Computed values

According to r2SCAN meta-GGA, ReEuBa2O6 (Fm-3m) has a net magnetic moment μ of 0.80 μ_B/atom. At the r²SCAN+rVV10 level, ThY2Cs3S6 (C2/m) shows a Re(ε) at 633 nm of 3.6 and an imaginary part of the relative permittivity at 633 nm of 0.50. According to HSE06 hybrid DFT, Pt2TlSe3 (P-3m1) has a calculated smallest direct band-gap energy Eg,dir of 0.88 eV. According to r2SCAN meta-GGA, Zn3Nb3C (Fd-3m) has an imaginary part of the interband dielectric function at 3 eV of 16 and an imaginary part of the interband dielectric function at 5 eV of 9.4. According to r2SCAN meta-GGA, Au2Rh2Y5 (Cmce) has a hyperbolic spectral bandwidth Δ(ħω) of 0.00 eV and an average interband dielectric loss factor ε″ over the 800–2500 nm band of 38. According to r²SCAN+rVV10 shifted to the HSE06 gap, ThCs2IBr5 (I4mm) has an ordinary-ray index of refraction at a wavelength of 589 nm of 1.88 and a refractive index along the c axis at 589 nm of 1.91. At the r²SCAN+rVV10 level, Ag3Sn(100)/NbO(110) shows an ideal work of separation (W_sep) of 1.52 J/m^2, a closest atomic contact across the interface of 2.52 angstrom and a contact potential difference Φ(Ag3Sn) − Φ(NbO) of 1.97 eV. According to r2SCAN meta-GGA, TaCu3Se2S2 (Cmm2) has a highest polar LO phonon frequency of 415 cm^-1. According to r²SCAN with HSE06 band edges, the H interstitial (H_i) in TiSr6O8 (Fm-3m) has a (+/-) transition level above the valence band of 3.54 eV and a (+/-) transition level below the conduction band of 1.21 eV. At the HSE06 with spin–orbit coupling level, holes in GaCuSr2O3S (P4/nmm) shows a max. power factor/τ (T = 300 K) of 10 ×10¹⁰ W/(m K² s), a max. power factor/τ (T = 600 K) of 17 ×10¹⁰ W/(m K² s) and a max. power factor/τ (T = 900 K) of 23 ×10¹⁰ W/(m K² s). At the r2SCAN meta-GGA level, the (10-12) surface of La3ZnRhS7 (P63) (remark: may be polar) shows a specific surface energy of 0.80 J/m^2. At the r²SCAN with HSE06 band edges level, Al on the Li site (Al_Li) in alpha-spodumene (AlLiSi2O6) shows a (2+/+) double donor level above the valence band of 5.36 eV, a (2+/+) double donor level below the conduction band of 2.18 eV, a (+/0) donor level above the valence band of 5.63 eV, a (+/0) donor level below the conduction band of 1.91 eV, a (0/2-) transition level above the valence band of 6.39 eV and a (0/2-) transition level below the conduction band of 1.15 eV. At the r2SCAN meta-GGA level, BaSn(PO4)2 (C2/m) shows a mean net atomic charge of Ba from Bader analysis of 1.72 e, a mean net atomic charge of Sn from Bader analysis of 2.75 e, a mean net atomic charge of P from Bader analysis of 3.89 e and a mean net atomic charge of O from Bader analysis of -1.53 e. At the GGA-PBEsol level, Al9Rh5Cu (R3) shows an E_form of -0.75 eV atom⁻¹. At the r2SCAN meta-GGA level, Ni8SbP2 (C2/m) shows a D_calc of 8.35 g/cm^3. At the r2SCAN meta-GGA level, LiUO5B (P2_1/c) shows a CBM effective mass of 24.00 m0. According to r²SCAN with HSE06 band edges, the YIr/H-terminated diamond(001) interface (remark: this method failed its lab check) has an n-type SBH of 3.46 eV and a p-type SBH of 1.83 eV. According to r²SCAN+rVV10 with HSE06 band edges, the Dy2O2Te(103)/tetragonal BaTiO3(110) heterojunction (remark: 4f levels left out) has a valence band offset of Dy2O2Te with respect to BaTiO3 of 2.58 eV and a conduction band offset of Dy2O2Te with respect to BaTiO3 of 0.96 eV. At the r²SCAN+U+rVV10 level, Co2PbTlCl8 (R-3) shows an E_form of -0.99 eV atom⁻¹. At the r²SCAN with spin–orbit coupling level, U2Cs2O7 (C2/m) (remark: The undoped crystal's own electrons and holes change the coefficient by 10 μV/K or more up to 10¹⁸ per cm³ at 900 K, and the second set's often at heavier doping and lower temperature too. Those values hang on the gap, and on giving electrons and holes the same relaxation time. r2SCAN usually makes a gap too narrow. HSE06 gives these bands a gap of 2.96 eV) shows a ratio of electrical conductivity to relaxation time along the highest-conductivity axis at 900 K without doping of 0.0023 ×10¹⁸ per Ω m s, a σ2/τ (undoped, 900 K) of 0.0020 ×10¹⁸ per Ω m s and a relaxation-time-normalized conductivity at 900 K (undoped, third-highest principal value) of 0.00017 ×10¹⁸ per Ω m s. According to r2SCAN meta-GGA, NiNbTaP (P2_1/m) has a Re(ε) at 633 nm of 5.3 and an imaginary part of the relative permittivity at 633 nm of 24. According to r²SCAN+rVV10, SnSiTe3 (P-31m) has a density of states at the Fermi level with spin-orbit coupling of 0.40 per eV per atom. At the r2SCAN meta-GGA level, Ge2Ta2O7 (Cmc2_1) shows a germanium 4s occupation number per atom of 1.7, a centre of gravity of the occupied Ge 4s states with respect to the top of the valence band of -4.45 eV, a germanium 4p occupation number per atom of 1.1, a centre of gravity of the occupied Ge 4p states with respect to the top of the valence band of -3.48 eV, a tantalum 5d occupation number per atom of 2.3 and a centre of gravity of the occupied Ta 5d states with respect to the top of the valence band of -4.77 eV. According to r²SCAN+rVV10 shifted to the HSE06 gap, Pd3Rb2Se4 (Fddd) has a long-wavelength index of refraction of 2.78, a high-frequency relative permittivity of 7.71, an optical constant n at 589 nm of 3.49, a static electronic birefringence of 0.166, an optical birefringence at 589 nm of 0.636 and an energy at which direct absorption first reaches 1 per micrometre of 1.84 eV.